Simulation summary

Q: What does HISS+SOC give for AsGa3InSb3 (Cm) (pressurized to 6 GPa)?
A: The volume is 21.2 Å³ per atom.

Task: estimate the r²SCAN+rVV10 result for Bi3SbTe6 (R-3m) (remark: without LO-TO splitting).
Answer: top optical phonon 154 cm⁻¹